## Ta3Ti2W (space group Cmmm)
PET-MAD-S 1.6 (machine-learned potential) results
formation energy from the elements: 0.00 eV/atom

## Ti₅VRh₆ (space group Immm)
r²SCAN results
Bader partial charge averaged over Ti sites: 1.46 e
Bader partial charge averaged over V sites: 0.87 e
Bader partial charge averaged over Rh sites: -1.36 e

## Sr₆Mg₂N (space group Fm3̄m)
r²SCAN results
Bader partial charge averaged over Sr sites: 1.11 e
Bader partial charge averaged over Mg sites: -2.07 e
Bader partial charge averaged over N sites: -2.05 e

## Zr5PtZn4 (space group P4/mmm)
r²SCAN results
bulk modulus: 124 GPa

## Fe₂Co₃Ge (space group P3̄m1)
r²SCAN results
hyperbolic bandwidth: 0.00 eV
mean imaginary part of the interband dielectric function from 800 to 2500 nm: 15

## alpha-MnAs
HSEsol results
magnetic moment: 2.00 μB/atom
lab value: saturation moment per atom = 1.7 μB (NiAs type)

## Se (space group C222₁), hole carriers
r2SCAN+SOC results
largest ratio of power factor to scattering time at room temperature with a thermopower of at least 100 μV/K in magnitude: 21 ×10¹⁰ W/(m K² s)

## C₆H₁₂Cl₄Hg₂N₄ (space group Fddd)
r2SCAN+rVV10 results
hull distance: 260 meV atom⁻¹
atomisation energy per atom: 3.83 eV/atom
mass density: 3.64 g/cm³
DFT+SOC formation energy: -0.247 eV/atom

## AgScP₂S₆ (space group P3̄1c), As_S, under the most favorable growth conditions for the defect
r2SCAN+rVV10 with HSE06 band edges results
formation energy (charge +1, Fermi level at VBM): 0.84 eV
formation energy (charge 0, Fermi level at VBM): 1.44 eV
formation energy (charge -1, Fermi level at VBM): 2.84 eV

## NiCu3Ag2 (space group P-3m1), +2% uniaxial strain along [0001], other dimensions held
HSE06 results
minimum optical phonon frequency ω_min at the Γ point (imaginary modes negative): 40.43 cm⁻¹

## zero-dimensional perovskite Cs₄PbBr₆
r2SCANh results
formation energy from the elements: -1.83 eV/atom

## CaCu₆Ge₂ (space group Cmcm), (023)-oriented surface
r²SCAN results
surface energy γ: 1.14 J m-2

## Ti₂Sn (space group P6₃/mmc), (101̄0)-oriented surface, t_film = 12.2 Å
PBEsol results
work function: 4.22 eV

## HgSnSe (space group Cmme), +1% isotropic strain within the (001) plane
rVV10 results
minimum optical phonon frequency ω_min at the Γ point (imaginary modes negative): -54.39 cm⁻¹

## La₃O₄Te (space group P4/mmm)
r²SCAN results
theoretical band gap with SOC: 0.00 eV

## CuHg₂AlS₄ (space group I4̄), for T = 300 K
r²SCAN results
κ_L along a in a single 100 nm grain: 0.66 W m-1 K-1
b-axis κ_ph within one 100 nm crystallite: 0.66 W m-1 K-1
grain-interior phonon thermal conductivity parallel to c at 100 nm grain size: 0.52 W m-1 K-1

## defect chalcopyrite CdAl2Se4 (space group I-4)
r2SCAN and r2SCAN+rVV10 results
remark: signs depend on the cell's orientation
lattice-mediated part of the Pockels coefficient r41: 0.75 pm/V
lattice-mediated part of the Pockels coefficient r63: 0.28 pm/V
lattice-mediated part of the Pockels coefficient r51: -0.01 pm/V
lattice-mediated part of the Pockels coefficient r13: -0.06 pm/V

## Ra₃Cr₂S₆ (space group R3̄c)
HSE06 results
theoretical bandgap: 2.11 eV

## C7H17Cl2F3N2O4Pt (space group P-1)
r2SCAN+rVV10 results
Bader volume averaged over F sites: 14.9 Å3

## Y4ScS4 (space group I4/m), (110) surface, 11.9 Å film
HSE06 results
remark: doubtful: it includes the strain energy of another functional's geometry
surface energy γ: 1.02 J m-2

## Bi17W3O34 (space group P1)
r2SCAN+U results
electron effective mass m*: 3.50 m0

## MgCu₂In (space group P6₃/mmc)
r²SCAN results
ρλ product along the least favorable axis: 16.3 ×10⁻¹⁶ Ω m²

## Bi₂PdO₄ (space group P4/ncc), for T = 600 K
r²SCAN results
κ_ph ∥ a: 2.4 W m-1 K-1
b-axis lattice thermal conductivity: 2.4 W m-1 K-1
phonon thermal conductivity parallel to c: 2.8 W m-1 K-1

## orthorhombic Ba₂SiO₄ (space group Pnma)
r²SCAN results
lattice contribution to the thermal conductivity at room temperature, maximized over direction (Boltzmann equation, r2SCAN functional): 1.26 W m-1 K-1

## CaSe₄Br₆ (space group P1̄)
r2SCAN+rVV10 shifted to the HSE06 gap results
refractive index at 589 nm in a direction 27° from the a axis: 2.79
n (λ = 589 nm, E at 36° to c): 3.18
RI at 589 nm (vibration direction 45° from b): 3.26

## KCdSbCl₆ (space group P312)
r2SCAN+rVV10 results
hull distance: 40 meV atom⁻¹
atomisation energy per atom: 2.89 eV/atom
mass density: 3.01 g/cm³
DFT+SOC formation energy: -1.453 eV/atom

## TiNbSnN (space group P6̄m2)
r²SCAN results
Ti 3d electron count per atom (filled states): 2.8
occupied Ti 3d band center relative to the Fermi level: -2.83 eV
Nb 4d electron count per atom (filled states): 4.1
occupied Nb 4d band center relative to the Fermi level: -3.02 eV
Sn 5s electron count per atom (filled states): 1.4
occupied Sn 5s band center relative to the Fermi level: -8.02 eV

## Sn₃Se₄ (space group C2/m)
HSE06 results
theoretical bandgap: 0.00 eV

## scheelite-type AgIO₄
r2SCAN+SOC results
remark: The undoped crystal's own electrons and holes change the coefficient by 10 μV/K or more up to 10¹⁸ per cm³ at 300 K, up to 10²⁰ at 600 K and up to 10²¹ at 900 K, and the second set's often at heavier doping and lower temperature too. Those values, of which some even have their sign reversed, hang on the gap, and on giving electrons and holes the same relaxation time. r2SCAN usually makes a gap too narrow. HSE06 gives these bands a gap of 1.62 eV; The holes are so heavy that they may hop rather than move in bands, which the calculation assumes
intrinsic electrical conductivity in the a direction divided by the relaxation time at room temperature: 0.0024 ×10¹⁸ per Ω m s
intrinsic electrical conductivity in the a direction divided by the relaxation time at 600 K: 0.32 ×10¹⁸ per Ω m s
intrinsic electrical conductivity in the a direction divided by the relaxation time at 900 K: 1.8 ×10¹⁸ per Ω m s
ratio of c-axis electrical conductivity to relaxation time at room temperature without doping: 0.0021 ×10¹⁸ per Ω m s
ratio of c-axis electrical conductivity to relaxation time at 600 K without doping: 0.28 ×10¹⁸ per Ω m s
ratio of c-axis electrical conductivity to relaxation time at 900 K without doping: 1.6 ×10¹⁸ per Ω m s

## Ba₂ScO₃F (space group I4mm), N_O, 2a (0, 0, 0.48)
r2SCAN with HSE06 band edges results
no-phonon line energy for electron trapping by the defect in charge state 0: 2.71 eV
E_rel (e⁻ capture at q = 0): 0.93 eV
mean energy of the phonons coupled to electron capture by a center of charge 0: 44 meV
lower bound on the electron–phonon coupling strength (Huang–Rhys S) for electron capture at defect charge 0: 21.0
peak emission energy E_em for electron capture at charge 0 (if radiative): 1.77 eV

## Sr₂Ru₄GaGeAs₂ (space group Amm2)
r²SCAN results
formation energy from the elements: -0.63 eV/atom

## LiPtGa₂ (space group Fm3̄m)
PET-OMAD-S (machine-learned potential) results
remark: without LO-TO splitting
highest phonon wavenumber at q = 0 (without LO–TO splitting): 344 cm⁻¹